First-principles data

Compound & Method & Remark & Undoped conductivity σ divided by scattering time τ at 600 K [×10¹⁸ per Ω m s] & Undoped conductivity σ divided by scattering time τ at 900 K [×10¹⁸ per Ω m s] \\
\hline
half-Heusler ScRhTe & r2SCAN + SOC & The undoped crystal's own electrons and holes change the coefficient by 10 μV/K or more up to 10¹⁹ per cm³ at 900 K, and the second set's often at heavier doping and lower temperature too. Those values hang on the gap, and on giving electrons and holes the same relaxation time. r2SCAN usually makes a gap too narrow. HSE06 gives these bands a gap of 0.91 eV & 0.0064 & 0.14 \\